{"compound": "Mo1 Na3 O8 Y3", "space_group": "#12", "method": "r2SCAN+U", "E_hull [meV atom⁻¹]": 69, "ρ [g/cm^3]": 4.38}
{"compound": "Rb2TeO4", "space_group": "C2/m", "method": "r2SCAN", "E_hull [meV atom⁻¹]": 0.0, "E_coh [eV atom⁻¹]": 3.68, "ρ [g/cm^3]": 4.12, "E_form (SOC) [eV atom⁻¹]": -1.507}
{"compound": "Ba2 Ce1 F8", "space_group": "#12", "method": "r2SCAN", "E_hull [meV atom⁻¹]": 22, "E_coh [eV atom⁻¹]": 5.50, "ρ [g/cm^3]": 5.48}
{"compound": "Ag1 F6 Si1", "space_group": "#2", "method": "r2SCAN", "E_hull [meV atom⁻¹]": 4, "E_coh [eV atom⁻¹]": 4.21, "ρ [g/cm^3]": 4.30}
{"compound": "Bi3 Cu2 O14 Sb3", "space_group": "#12", "method": "r2SCAN+U", "E_hull [meV atom⁻¹]": 45, "ρ [g/cm^3]": 7.98, "E_form (SOC) [eV atom⁻¹]": -1.347}
{"compound": "Mg1 O8 P2 Sn1 Sr1", "space_group": "#2", "method": "r2SCAN", "E_hull [meV atom⁻¹]": 46, "E_coh [eV atom⁻¹]": 5.42, "ρ [g/cm^3]": 3.67, "E_form (SOC) [eV atom⁻¹]": -2.626}
{"compound": "Mg2O(SO4)", "space_group": "C2/m", "method": "r2SCAN", "E_hull [meV atom⁻¹]": 50, "E_coh [eV atom⁻¹]": 4.86, "ρ [g/cm^3]": 2.64}
{"compound": "Cr1 O12 P4", "space_group": "#15", "method": "r2SCAN+U", "E_hull [meV atom⁻¹]": 74, "ρ [g/cm^3]": 2.82}
{"compound": "Bi1 K2 O8 P1 W1", "space_group": "#73", "method": "r2SCAN", "E_hull [meV atom⁻¹]": 1, "E_coh [eV atom⁻¹]": 5.19, "ρ [g/cm^3]": 4.81, "E_form (SOC) [eV atom⁻¹]": -2.210}
{"compound": "Cl7 Cs3 Pu1", "space_group": "#8", "method": "r2SCAN+U", "E_hull [meV atom⁻¹]": 48, "ρ [g/cm^3]": 3.55}
{"compound": "Cs4Y3NpS8", "space_group": "R-3m", "method": "r2SCAN+rVV10", "E_hull [meV atom⁻¹]": 5, "E_coh [eV atom⁻¹]": 4.97, "ρ [g/cm^3]": 4.61}
{"compound": "Li4Ta3NbO12", "space_group": "R3", "method": "r2SCAN", "E_hull [meV atom⁻¹]": 1, "E_coh [eV atom⁻¹]": 6.44, "ρ [g/cm^3]": 6.75, "E_form (SOC) [eV atom⁻¹]": -2.905, "cohesive energy per atom with spin-orbit coupling (SOC) [eV atom⁻¹]": 6.37}
{"compound": "Cl9 K1 W3", "space_group": "#162", "method": "r2SCAN+U", "E_hull [meV atom⁻¹]": 140, "ρ [g/cm^3]": 4.48}
{"compound": "Fe2 Se1 Te1", "space_group": "#99", "method": "r2SCAN+rVV10", "E_hull [meV atom⁻¹]": 0.0, "E_coh [eV atom⁻¹]": 4.01, "ρ [g/cm^3]": 5.80, "E_form (SOC) [eV atom⁻¹]": -0.240}
{"compound": "Ba2MgGa2As4", "space_group": "C2/m", "method": "r2SCAN+rVV10", "E_hull [meV atom⁻¹]": 64, "E_coh [eV atom⁻¹]": 3.63, "ρ [g/cm^3]": 5.36}
{"compound": "Ca2LaSbO6", "space_group": "R-3", "method": "r2SCAN", "E_hull [meV atom⁻¹]": 83, "E_coh [eV atom⁻¹]": 5.60, "ρ [g/cm^3]": 5.01, "E_form (SOC) [eV atom⁻¹]": -2.832}
{"compound": "Ca1 S5 Sn2", "space_group": "#59", "method": "r2SCAN+rVV10", "E_hull [meV atom⁻¹]": 125, "E_coh [eV atom⁻¹]": 3.95, "ρ [g/cm^3]": 3.39, "E_form (SOC) [eV atom⁻¹]": -0.885}
{"compound": "C13H9N5O2", "space_group": "P-1", "method": "r2SCAN+rVV10", "E_hull [meV atom⁻¹]": 373, "E_coh [eV atom⁻¹]": 5.17, "ρ [g/cm^3]": 1.61}
{"compound": "Cs2Np2O7", "space_group": "Pbam", "method": "r2SCAN+U", "E_hull [meV atom⁻¹]": 6, "ρ [g/cm^3]": 6.66}
{"compound": "P2 Se1", "space_group": "#11", "method": "r2SCAN+rVV10", "E_hull [meV atom⁻¹]": 38, "E_coh [eV atom⁻¹]": 3.28, "ρ [g/cm^3]": 3.67}
{"compound": "Tl3PaTe4", "space_group": "Cmmm", "method": "r2SCAN+rVV10", "E_hull [meV atom⁻¹]": 6, "E_coh [eV atom⁻¹]": 3.61, "ρ [g/cm^3]": 7.81, "E_form (SOC) [eV atom⁻¹]": -0.585}
{"compound": "C14H10N6O4Zn", "space_group": "Cc", "method": "r2SCAN+rVV10", "E_hull [meV atom⁻¹]": 236, "E_coh [eV atom⁻¹]": 5.17, "ρ [g/cm^3]": 1.72}
{"compound": "henmilite (Ca2Cu[B(OH)4]2(OH)4)", "space_group": "P-1", "measured": "density 2.523 g/cm³ (henmilite, X-ray density, X-ray diffraction)", "method": "r2SCAN+U", "E_hull [meV atom⁻¹]": 7, "ρ [g/cm^3]": 2.53}
{"compound": "Ca1 La3 O12 Ti4", "space_group": "#6", "method": "r2SCAN+U", "E_hull [meV atom⁻¹]": 4, "ρ [g/cm^3]": 5.70}